First-principles data

Formula & Space group & Functional & HSE06 frequency of the most intense IR mode [cm^-1] & HSE06 integrated intensity of the strongest infrared band [km/mol per formula unit] & Volume-normalised total infrared band strength at the HSE06 level [km/mol per Å³] & HSE06 intensity of the strongest IR band as a share of the total IR intensity [%] & Highest Γ-point phonon frequency without LO–TO splitting (HSE06) [cm^-1] \\
\hline
Ag₂CuAsSe₂S₂ & Pmn2₁ & HSE06 & 351 & 383 & 5.86 & 36 & 366 \\